Calculated properties

PET-MAD-S 1.6+D3(BJ) (machine-learned potential) predicts that AgAuIn2Te4 (space group Fmm2) has an isotropic shear modulus μ (Hill approximation) of 12.61 GPa, an E_Hill of 31.53 GPa, a highest zone-center phonon frequency of the computed cell of 207.6 cm⁻¹, an excess enthalpy over a mechanical mixture of I-42m AuInTe2 and I-42m AgInTe2 of -2.594 meV/atom, a Poisson's ratio νH in the Hill approximation of 0.250 and a vL (polycrystal) of 2.393 km/s.
CHGNet 0.3.0 (machine-learned potential) predicts that CoMnF6 (space group R-3) has an isotropic shear modulus μ (Hill approximation) of 22.56 GPa, an E_Hill of 55.04 GPa, an elastic tensor component C11 of 56.62 GPa, an elastic tensor component C12 of 4.62 GPa, an elastic tensor component C13 of 30.77 GPa and an elastic tensor component C33 of 68.57 GPa.